Calculated properties

1. Ag2 Ba1 S4 Ti1 (I222): r²SCAN molar heat capacity at constant volume at 50 K 80.8 J/(mol K), molar heat capacity at constant volume at 100 K 128.8 J/(mol K), molar heat capacity at constant volume at 200 K 169.6 J/(mol K), molar heat capacity at constant volume at 298 K 184.0 J/(mol K), molar heat capacity at constant volume at 600 K 195.2 J/(mol K), molar heat capacity at constant volume at 1000 K 198.4 J/(mol K)
2. V2Pd8Sb (C2/m): r²SCAN E_hull 41 meV atom⁻¹, cohesion energy 4.36 eV per atom, DOS at the Fermi level 0.64 per eV per atom, unenhanced Sommerfeld coefficient γ 16.7 mJ/(mol K²), ρ_calc 10.64 g/cm3, formation enthalpy with spin-orbit coupling -0.298 eV per atom
3. Ag1 Ba1 F1 Se1 (P4/nmm): r²SCAN phonon entropy at 50 K 29.2 J/(mol K), phonon entropy at 100 K 71.2 J/(mol K), phonon entropy at 200 K 129.6 J/(mol K), phonon entropy at 298 K 166.8 J/(mol K), phonon entropy at 600 K 235.2 J/(mol K), phonon entropy at 1000 K 286.0 J/(mol K)
4. Ba1 Ca2 P2 (P-3m1): r²SCAN entropy at 298.15 K 169.15 J/(mol K)
5. Au1 Pt2 Si4 (R-3m): r²SCAN E_hull 51 meV atom⁻¹, cohesion energy 5.13 eV per atom, DOS at the Fermi level 0.23 per eV per atom, unenhanced Sommerfeld coefficient γ 3.85 mJ/(mol K²), ρ_calc 9.99 g/cm3, formation enthalpy with spin-orbit coupling -0.351 eV per atom
6. kesterite copper zinc germanium sulfide (Cu2ZnGeS4): r²SCAN phonon entropy at 50 K 25.6 J/(mol K), phonon entropy at 100 K 77.6 J/(mol K), phonon entropy at 200 K 170.4 J/(mol K), phonon entropy at 298 K 238.4 J/(mol K), phonon entropy at 600 K 370.4 J/(mol K), phonon entropy at 1000 K 470.4 J/(mol K)
7. Cu1 Ni2 O8 P2 (P21/c): r2SCAN+U phonon entropy at 50 K 10 J/(mol K), phonon entropy at 100 K 46 J/(mol K), phonon entropy at 200 K 131 J/(mol K), phonon entropy at 298 K 208 J/(mol K), phonon entropy at 600 K 385 J/(mol K), phonon entropy at 1000 K 536 J/(mol K)
8. In1 Pd2 Pt1 (P4/mmm): PBEsol+DMFT Sommerfeld constant 5.520 mJ/(mol K²)